Computed values

## PtTa$_{5}$ in Cmmm
HSE06 hybrid DFT results
lowest optical phonon at the zone centre (negative if imaginary): 79.74 cm⁻¹

## stannite ZnAg$_{2}$SiSe$_{4}$ in I$\bar{4}$2m, -1% equibiaxial strain in (001)
HSE06 hybrid DFT results
volume: 24 Å³ per atom

## Ag2InGaTe2Se2 in C2, interstitial F
r²SCAN+rVV10, against HSE06's band edges results
defect's donor level, below the conduction-band bottom: 0.95 eV
defect's acceptor level, above the valence-band top: 0.20 eV
defect's deepest level, from the nearer band edge: 0.20 eV

## PtPdSe$_{2}$O$_{6}$ in P$\bar{1}$, -3% strain applied along the [001] axis
r²SCAN+rVV10 results
theoretical smallest direct gap: 1.419 eV

## NbCuO$_{3}$ in P2$_{1}$/c, Nb vacancy (V$_{\mathrm{Nb}}$)
r²SCAN with HSE06 band edges results
unpaired electrons (charge -4): 1
unpaired electrons (charge -5): 0.00

## Cu$_{2}$Na$_{2}$Si$_{4}$O$_{11}$ in P$\bar{1}$
r2SCAN meta-GGA results
formation energy: -2.4 eV per atom

## HgCd$_{2}$Mg$_{3}$Te$_{6}$ in P3m1
r²SCAN0 results
theoretical band gap: 2.2 eV

## Hg$_{3}$FrCl$_{7}$ in C2/m
r²SCAN+rVV10 results
electron effective mass: 0.50 electron masses

## AgK$_{4}$Cl$_{5}$ in R$\bar{3}$m
PBEsol+D3 results
lowest optical phonon at the zone centre (negative if imaginary): 44.31 cm⁻¹

## InGa3AlN5 in Imm2, neutral In vacancy, 50-atom cell
HISS results
remark: doubtful
theoretical widest gap near the Fermi level: 1.280 eV

## Sr2TbAlSe5 in Cmc21, Sr vacancy, site 4a at 0 0.12 0
r²SCAN+rVV10 with HSE06 band edges results
remark: further charges may be stable
emission width at 300 K (electron capture at charge -1): 0.38 eV

## AgBiSe3 in Cmcm
r²SCAN+rVV10 results
mean phonon frequency (Ag): 79 cm-1
mean phonon frequency (Bi): 60 cm-1
mean phonon frequency (Se): 117 cm-1

## zircon-type HfSiO$_{4}$, H–vacancy complex (H$_{\mathrm{i}}$–V$_{\mathrm{Hf}}$)
PBE0 results
binding energy (positive if they attract) (v_Hf(-2) + H_i(+1) → v_Hf–H_i(-1)): 2.65 eV

## In$_{2}$AuPd$_{2}$ in Cmc2$_{1}$
r2SCAN meta-GGA results
width of hyperbolic range: 0.00 eV
mean interband ε2 from 800 to 2500 nm: 35

## La5RuBi2 in Pnma
r²SCAN+rVV10 results
electrons per atom (filled shells, La 5d): 2.2
band centre from the Fermi level (filled shells, La 5d): -1.84 eV
electrons per atom (filled shells, La 4f): 0.2
band centre from the Fermi level (filled shells, La 4f): -1.67 eV
electrons per atom (filled shells, Ru 4d): 7.3
band centre from the Fermi level (filled shells, Ru 4d): -2.19 eV

## ZrHfCTe in P6$_{3}$mc, neutral Te-on-Hf antisite (Te$_{\mathrm{Hf}}$), periodic cell with 32 atoms
r2SCAN meta-GGA results
mean outward shift of the defect site's first shell of neighbours: 0.201 Å
largest shift of a host atom: 0.213 Å

## YFeW2O8 in P-1
r²SCAN+U results
rms displacement along one axis at 298 K (Y): 0.074 Å
rms displacement along one axis at 298 K (Fe): 0.096 Å
rms displacement along one axis at 298 K (W): 0.065 Å
rms displacement along one axis at 298 K (O): 0.086 Å

## LiLaPd6B in P4/nmm, (201) surface
r2SCAN meta-GGA results
surface energy: 1.4 J/m²

## Cu5AsSe6 in C2/m
r2SCAN meta-GGA results
nearest neighbours (Cu–Se): 2.43 Å
nearest neighbours (As–Se): 2.65 Å

## NiSn$_{2}$F$_{6}$ in P$\bar{3}$, alternating spin-up and spin-down (0001) planes
B3LYP results
remark: doubtful: it includes the strain energy of another functional's geometry
energy relative to the ferromagnetic start: 3.32 meV per Ni atom

## Ga$_{5}$Au$_{3}$Dy$_{2}$(100) surface in Cmc2$_{1}$
r2SCAN meta-GGA results
surface energy: 1.2 J/m²

## Cr3Si-type PtMo$_{3}$, Fe on the Mo site (Fe$_{\mathrm{Mo}}$), 1-in-24 replacement
r2SCAN meta-GGA results
substitution energy: 0.4 eV

## B2 TiCu
DFT (PBEsol) results
magnetic moment: 0.4 μB per atom

## amorphous O-Ga (40 at.% Ga, balance O), H on the O site (H$_{\mathrm{O}}$), site-averaged
HSE06 hybrid DFT results
remark: this method missed its lab check; a learned potential made the glass
vertical level above valence band (charge 0 to +1): 2.33 eV
vertical level below conduction band (charge 0 to +1): 1.43 eV
vertical level above valence band (charge -1 to 0): 1.58 eV
vertical level below conduction band (charge -1 to 0): 2.18 eV

## GaRu$_{2}$Fe$_{2}$Nb$_{2}$Ti in P$\bar{4}$m2, double counting: fixed, bands: pbesol, kelvin: 600
PBEsol+DMFT at 600 K with a fixed double counting, paramagnetic results
paramagnet's gap by DMFT: 0.0 eV
mass enhancement by DMFT: 1.52
electronic heat capacity coefficient γ by DMFT, per formula unit: 17.8 mJ/(mol K²)
paramagnet's largest lasting local moment along one axis by DMFT: 0.48 μB
largest instantaneous local moment along one axis by DMFT: 1.79 μB

## AuCuMgLa in F$\bar{4}$3m
r2SCAN meta-GGA results
electrons per atom (filled shells, Au 5d): 9.6
band centre from the Fermi level (filled shells, Au 5d): -4.87 eV

## CaFe$_{2}$Se$_{4}$O$_{12}$ in P1
r²SCAN+U results
distance to the next valence band of its spin: 0.15 eV

## VAlCl$_{4}$I$_{2}$ in C2/m
HSE06 hybrid DFT results
hole mass (harmonic mean over directions): 1.754 m_e
largest spin moment on one atom: 1.883 μB

## InY$_{4}$Te$_{2}$ in Cmcm
r²SCAN+rVV10 results
nearest neighbours (Y–Te): 2.98 Å
nearest neighbours (Y–In): 3.09 Å

## Ba3Cu2Ge4 in C2/m
r2SCAN meta-GGA results
states at the Fermi level per eV per atom of its element (Ba 5d): 0.69
states at the Fermi level per eV per atom of its element (Cu 3d): 0.20
states at the Fermi level per eV per atom of its element (Ge 4s): 0.020
states at the Fermi level per eV per atom of its element (Ge 4p): 0.72

## ω-Ti
r2SCAN meta-GGA results
lowest optical phonon at the zone centre (negative if imaginary): 153.7 cm⁻¹

## HfFeSn in F-43m, (210) surface
r2SCAN meta-GGA results
surface energy: 1.7 J/m²